Computed values

With DFT-HSE06, we obtain for Rb4FeTeCl12 in P4/mmm a magnitude of the largest Fe magnetic moment within atomic spheres of 4.09 μB, a magnitude of the largest Cl magnetic moment within atomic spheres of 0.11 μB and a magnitude of the largest Te magnetic moment within atomic spheres of 0.10 μB.
Calculations on triclinic C₁₉H₁₆O₂ in P1̄ with r2SCAN+rVV10 yield an electron effective mass m* of 4.90 mₑ.
With DFT-r2SCAN, we obtain for monoclinic Cs₄KO₆Re in C2/m an average Bader volume of Cs of 32.3 Å3, an average Bader volume of K of 21.3 Å3, an average Bader volume of Re of 8.9 Å3 and an average Bader volume of O of 15.4 Å3.
With r2SCAN+rVV10, we obtain for Ra(OH)2·H2O in Pmc21 an electron effective mass along c of 0.38 mₑ, an effective electron mass in the b direction of 0.41 mₑ and an a-axis electron effective mass of 0.46 mₑ.